With DFT (PBEsol), we obtain for Ni₂GeSi (Pmc2₁) a unit cell volume of 99.75 Å³ and a number of formula units Z of 2.